Simulation summary

Q: What does r2SCAN+rVV10 give for BaLa3Y2Sb2Te4 (P4/mmm)?
A: The volumetric mass density is 6.08 g/cm3, the E<sub>hull</sub> (compound itself excluded from the hull) is 99 meV/atom, the crystal binding energy relative to isolated atoms is 4.92 eV atom⁻¹ and the N(E<sub>F</sub>) is 0.43 per eV per atom.

Task: estimate the r²SCAN result for hexagonal V<sub>3</sub>N (P6<sub>3</sub>22) (at the lattice parameters of Co<sub>3</sub>N).
Answer: minimum optical phonon frequency ω<sub>min</sub> at the Γ point (imaginary modes negative) -124.6 1/cm

Q: What does PBEsol give for TaCo2Pd (Pmmn)?
A: The net magnetic moment μ is 0.20 μB per atom.

Task: estimate the HSE06 result for tetragonal Zn<sub>5</sub>Al<sub>2</sub>S<sub>8</sub> (I-4m2).
Answer: calculated energy band gap 3.55 eV

Task: estimate the r²SCAN result for monoclinic CaReO<sub>4</sub>Cl (C2/m).
Answer: m<sub>h</sub>* (∥ b) 2.2 mₑ and effective hole mass parallel to a 4.8 mₑ

Q: What does PBEsol give for tetragonal MnPt<sub>4</sub> (I4/m) (remark: not the ground state)?
A: The minimum optical phonon frequency ω<sub>min</sub> at the Γ point (imaginary modes negative) is 99.88 1/cm.

Task: estimate the HSE06 result for Be on Ga's site next to F on O's site in beta-Ga2O3 (C2/m).
Answer: total magnetization for charge state q = +1 1 μ_B and total magnetization for charge state q = 0 0 μ_B

Task: estimate the r²SCAN result for tetragonal Cu<sub>12</sub>Au<sub>3</sub>Zn (P4/mmm).
Answer: average interband dielectric loss factor ε″ over the 800–2500 nm band 16

Task: estimate the r2SCAN+rVV10 result for triclinic C<sub>18</sub>H<sub>24</sub>CuN<sub>6</sub>O<sub>10</sub> (P-1).
Answer: distance to the convex hull 198 meV/atom, crystal binding energy relative to isolated atoms 4.76 eV atom⁻¹ and volumetric mass density 1.82 g/cm3

Task: estimate the r²SCAN result for Ca4ZnAl (P4/mmm).
Answer: ΔE<sub>f</sub> -0.17 eV atom⁻¹

Q: What does r2SCAN+rVV10 give for monoclinic Sr<sub>2</sub>GaBiAs (P2<sub>1</sub>/m)?
A: The 400–700 nm absorption cross section per volume of a sphere in water in the small-particle limit is 12 μm²/μm³ and the 700–1350 nm absorption cross section per volume of a sphere in water in the small-particle limit is 5.4 μm²/μm³.

Task: estimate the PBEsol result for monoclinic HgZn<sub>4</sub>SeTe<sub>4</sub> (Cm).
Answer: ΔE<sub>f</sub> -0.38 eV atom⁻¹

Q: What does MACE-MPA-0 (machine-learned potential) give for the (10-10) surface of Ti2CSb (P63/mmc) (13.9 Å film)?
A: The surface energy is 1.91 J/m^2.

Task: estimate the r2SCAN+rVV10 result for a-In<sub>0.62</sub>Sn<sub>0.24</sub>W<sub>0.14</sub>O<sub>1.83</sub> (remark: a learned potential made the glass).
Answer: gravimetric density 6.918 g/cm3, modulus of elasticity 103.382 GPa, average cation CN 5.751, average nearest-neighbor bond length 2.102 Å and energy of formation from the elements -1.870 eV atom⁻¹

Q: What does r²SCAN give for Ni8PdS8 (Fm-3m)?
A: The modulus of elasticity in shear is 27 GPa and the modulus of elasticity is 75 GPa.

Q: What does r²SCAN give for tetragonal Zr<sub>2</sub>SnSb<sub>3</sub> (P-4m2)?
A: The occupied Sb 5s band center relative to the Fermi level is -9.44 eV, the Sb 5p orbital occupancy per atom is 3.5 and the occupied Sb 5p band center relative to the Fermi level is -2.91 eV.

Q: What does r²SCAN give for tetragonal Ni<sub>2</sub>CuSb (I4/mmm)?
A: The density of electronic states at ε<sub>F</sub> is 0.47 per eV per atom.

Task: estimate the PBEsol result for tetragonal Pb<sub>4</sub>C<sub>3</sub>Ge (I-42m).
Answer: minimum optical phonon frequency ω<sub>min</sub> at the Γ point (imaginary modes negative) 54.72 1/cm

Task: estimate the r²SCAN result for rhombohedral Ag<sub>4</sub>Sb<sub>3</sub>S<sub>8</sub> (R-3m).
Answer: occupied S 3p band center relative to the Fermi level -3.30 eV

Q: What does r²SCAN give for hexagonal Ti<sub>2</sub>CoAl<sub>3</sub> (P6<sub>3</sub>/mmc)?
A: The modulus of elasticity in shear is 100 GPa, the modulus of elasticity is 241 GPa, the Poisson's ratio is 0.20, the volumetric mass density is 4.42 g/cm3, the hydrostatic bulk modulus is 135 GPa and the universal anisotropic index is 0.01.

Task: estimate the r²SCAN result for Ca3Al3TaSi2O14 (P321).
Answer: electron Fröhlich coupling constant 8.22 and effective longitudinal optical phonon frequency 58 meV

Task: estimate the r²SCAN result for orthorhombic Ca<sub>2</sub>Sc<sub>2</sub>O<sub>5</sub> (Pbam).
Answer: volumetric mass density 3.71 g/cm3 and crystal binding energy relative to isolated atoms 6.49 eV atom⁻¹

Task: estimate the r2SCAN+rVV10 result for CsCu2I2Br (P21/m).
Answer: Br 4p orbital occupancy per atom 5.5 and mean energy of the filled bromine 4p states measured from the valence band edge -4.07 eV

Q: What does r2SCAN+rVV10 give for the (101) facet of tetragonal lithium indate (LiInO<sub>2</sub>) (I4<sub>1</sub>/amd)?
A: The surface energy is 1.13 J/m^2.

Q: What does r²SCAN give for tetragonal TaO(AsO<sub>4</sub>) (P4/n) (for T = 300 K)?
A: The median free path of the heat carriers is 41 nm, the v<sub>median</sub> of heat-carrying phonons is 2.7 km s⁻¹ and the median heat-carrier lifetime is 13 ps.

Task: estimate the r²SCAN result for rhombohedral BaZn<sub>3</sub>Sn<sub>3</sub> (R-3m).
Answer: Ba 5d PDOS at E<sub>F</sub> (states/eV/Ba atom) 0.27, Zn 3d PDOS at E<sub>F</sub> (states/eV/Zn atom) 0.008, Sn 5s PDOS at E<sub>F</sub> (states/eV/Sn atom) 0.061 and Sn 5p PDOS at E<sub>F</sub> (states/eV/Sn atom) 0.55

Q: What does MS1 give for a neutral O interstitial defect in trigonal MgCdHg<sub>2</sub>Se<sub>4</sub> (P3m1) (32 atoms per supercell, pure elements as reference) (remark: doubtful: it includes the strain energy of another functional's geometry)?
A: The E<sub>form</sub> is -0.94 eV.

Q: What does r2SCAN+rVV10 give for rhombohedral SrZrBi<sub>2</sub> (R-3m)?
A: The volume per atom is 31.7 Å³ per atom.

Q: What does MACE-MPA-0 (machine-learned potential) give for SbRuO3 (Pm-3m)?
A: The volume per atom is 12.5 Å³ per atom.

Q: What does r²SCAN give for monoclinic Zn(H<sub>2</sub>PO<sub>2</sub>)<sub>2</sub>·H<sub>2</sub>O (P2<sub>1</sub>/c)?
A: The Zn-site V<sub>zz</sub> is -1.00 ×10²¹ V/m², the quadrupole asymmetry parameter for zinc is 0.84, the Zn quadrupolar coupling constant C<sub>Q</sub> (absolute value) is 2.96 MHz and the max. NQR freq. (Zn) is 0.803 MHz.

Task: estimate the r2SCAN+D3(BJ) result for PN2Cl5 (P1).
Answer: direction-averaged optical dielectric constant 2.432 and n<sub>∞</sub> (orientational average) 1.560

Task: estimate the r²SCAN result for a tetragonal NbIr<sub>2</sub>Cu(100) slab (I4/mmm) (thickness t = 5.9 Å).
Answer: surface energy 2.95 J/m^2